Task: estimate the r2SCAN meta-GGA result for Sc2S2Se (#71) (+4.5% shear strain between [001] and [100]) (remark: doubtful).
Answer: harmonic mean of the directional hole effective masses 0.364 m0

Task: estimate the HSE06 hybrid DFT result for a N-on-O substitution in inverse spinel magnesium gallate (#74) (site 8i at 0.24 0.25 0.0).
Answer: donor level (+/0) above Ev 1.19 eV, donor level (+/0) below Ec 3.36 eV, acceptor level (0/-) above Ev 2.41 eV and acceptor level (0/-) below Ec 2.14 eV